First-principles data

* C1 Ge2 Sn3 in P3m1, no. 156: DFT-PBE cell volume V 151.7 Å³, number of atoms in the cell 6
* Al1 Ba1 Pd1 Zn1 in R3m, no. 160: DFT (r2SCAN) cell volume V (hexagonal axes) 298.7 Å³, number of formula units Z 3
* Cl5 I1 O1 in Cm, no. 8: r²SCAN+D4 cell volume V (Z = 2) 468.7 Å³, volume per atom 33.48 Å³
* ScGaO3 in R3c: DFT-PBEsol cell volume V (hexagonal axes) 318.4 Å³, number of formula units Z 6
* H6 Ir1 Na1 Ra1 in F$\bar{4}$3m, no. 216: DFT (r2SCAN) cell volume V 507.5 Å³, number of formula units Z 4
* Cd5 Mg1 O6 in Cm, no. 8: DFT-PBE cell volume V (Z = 2) 388.1 Å³
* MoZn3 in P4/mmm: SevenNet-0 (machine-learned potential) cell volume V (Z = 1) 57.84 Å³
* Bi1 Mg2 in P6/mmm, no. 191: PET-OMat-S (machine-learned potential) cell volume V (3 atoms) 78.83 Å³
* Mg2 O4 Zr1 in C2/m, no. 12: DFT-PBEsol cell volume V (Z = 2) 180.0 Å³
* Te4 Ti5 in I4/m, no. 87: DFT-PBEsol cell volume V (Z = 2) 415.9 Å³
* BaZn3Ga in I4mm: DFT (r2SCAN) cell volume V 219.1 Å³, number of formula units Z 2, volume per atom 21.91 Å³
* In (indium metal) in Fm$\bar{3}$m, no. 225: BLYP cell volume V (4 atoms) 125.2 Å³
* Y2OBr2 in C2/m: r²SCAN+D3(BJ) cell volume V 507.8 Å³, number of atoms in the cell 20, volume per atom 25.39 Å³
* Cu3 S5 Sc3 Se1 in P31m, no. 157: vdW-DF2 cell volume V (12 atoms) 246.0 Å³
* La1 N2 O1 Ta1 in Fmmm, no. 69: DFT-PBEsol cell volume V (Z = 8) 516.7 Å³, volume per atom 12.92 Å³
* HfFeRhAl in F-43m: DFT (r2SCAN) cell volume V 230.7 Å³, number of atoms in the cell 16
* CsI in Fm-3m: DFT (LDA) cell volume V (8 atoms) 414.5 Å³
* ZnGe2I6 in Cm: DFT (r2SCAN) cell volume V 686.7 Å³, number of formula units Z 2, volume per atom 38.15 Å³
* Bi5AsSe3Te3 in P3m1: GFN1-xTB (tight binding) cell volume V (Z = 1) 330.6 Å³, volume per atom 27.55 Å³
* LiEuRh in Pnma: PBE+U cell volume V 507.4 Å³, number of atoms in the cell 24
* IrAg in P-6m2: PET-OMat-S (machine-learned potential) cell volume V 31.85 Å³, number of formula units Z 1
* TaMo2AlB8 in P6/mmm: DFT (r2SCAN) cell volume V 105.9 Å³, number of atoms in the cell 12
* L12 ZnPt3 in Pm-3m: r²SCAN+rVV10 cell volume V (4 atoms) 58.47 Å³
* CrAs$_2$ (chromium diarsenide) in P$\bar{6}$m2, no. 187: DFT-PBEsol cell volume V (3 atoms) 49.87 Å³
* As1 La2 Ni2 P1 in P$\bar{6}$m2, no. 187: DFT-PBEsol cell volume V (6 atoms) 115.3 Å³
* Au3 N2 Ta6 in C2/m, no. 12: DFT (r2SCAN) cell volume V 678.0 Å³, number of atoms in the cell 44, volume per atom 15.41 Å³
* C1 I2 Y2 in P$\bar{3}$m1, no. 164: SevenNet-l3i5+D3(BJ) (machine-learned potential) cell volume V 131.5 Å³, number of atoms in the cell 5
* InAg2Sb in Pmmm: DFT (r2SCAN) (remark: doubtful: it relaxed to a cell whose proportions differ from the given one's by over 8%) cell volume V (Z = 1) 93.00 Å³
* beta-Si3N4 in P63/m: MS1 cell volume V (14 atoms) 146.3 Å³
* Nb3 O8 Ta1 in Pmmm, no. 47: DFT-PBEsol cell volume V 140.0 Å³, number of atoms in the cell 12
* Cd2AsSe4F in P21/m: r²SCAN+rVV10 cell volume V (Z = 8) 1680 Å³
* Fe2 O5 Sr1 in Pm, no. 6: r²SCAN+U cell volume V (8 atoms) 97.28 Å³, volume per atom 12.16 Å³